DFT results

DFT (LDA) gives Sc3ZnN (Pm-3m, #221) (remark: doubtful: the average over energy may be far from the value at the Fermi level itself, and can even change the other way) a density of electronic states g(E) within roughly 0.2 eV on either side of the Fermi level of 1.083 states/eV per atom.